r2SCAN meta-GGA predicts that Mg6Ir (space group Cmcm) has a unit cell volume of 562.2 Å³, a number of formula units Z of 4 and a volume per atom of 20.08 Å³. r2SCAN+U gives monoclinic WMoO₆ (space group P2₁/c, No. 14) a unit cell volume of 428.8 Å³, a number of formula units Z of 4 and a volume per atom of 13.40 Å³. r2SCAN meta-GGA predicts that rhombohedral Al₇As₄Sb₃ (space group R3, No. 146) has a unit cell volume (hexagonal axes, 42 atoms) of 1072 Å³. PET-OMat-S (machine-learned potential) gives BiOF (space group R-3m) a unit cell volume (hexagonal axes, 18 atoms) of 285.6 Å³.